DFT results

When ZnSr2Sb2 (Cmc21) is calculated with r2SCAN+rVV10, the polar double-well depth (upper bound) is 46.3 meV/atom and the energy of the nonpolar reference structure relative to the polar phase is 46.3 meV/atom.